Calculated properties

half-Heusler TiPtGe (F-43m) | r2SCAN meta-GGA (remark: signs depend on the cell's orientation) | piezoelectric stress coefficient (e14): 0.00 C/m²
Li2CeN2 (P-3m1) | HSE06 hybrid DFT | calculated least direct gap: 2.80 eV